Simulation summary

PBE0 predicts that O4PbZr in I4_1/a has an optical dielectric constant of 5.24, a lowest optical phonon frequency ω_opt(Γ) of 37 1/cm and a highest zone-centre phonon wavenumber with the longitudinal-optical (LO) correction of 693 1/cm. r2SCAN gives AuCuPt in Cmcm a ΔH_f of -0.06 eV atom⁻¹. HSE06 gives Se3Sr in P2_1 a calculated E_g^dir of 1.87 eV and a calculated band gap with SOC of 1.54 eV. r2SCAN+U predicts that Gd5O12V2 in C2 (temp. 600 K) has a median phonon MFP for thermal transport of 28 nm, a median group velocity v_g of the heat carriers of 2.9 km/s and a median τ of heat-carrying phonons of 8.3 ps.